First-principles data

Within DFT (r2SCAN), orthorhombic ZnV3N in Cmcm is found to have a nearest neighbours (V–N) of 1.95 Å and a nearest neighbours (V–Zn) of 2.55 Å.